First-principles data

Calculations on Ca2GeSi2 (C2/m) with DFT (r2SCAN) yield an absorption of a small sphere in water (400 to 700 nm) of 13 μm²/μm³ and an absorption of a small sphere in water (700 to 1350 nm) of 5.9 μm²/μm³. With DFT (r2SCAN), we obtain for GaCrTi3Se8 (R3m) an elastic constant (C11) of 104 GPa, an elastic constant (C12) of 35.9 GPa, an elastic constant (C13) of 30.1 GPa, an elastic constant (C33) of 108 GPa, an elastic constant (C44) of 30.3 GPa and an elastic constant (C14) of 6.4 GPa.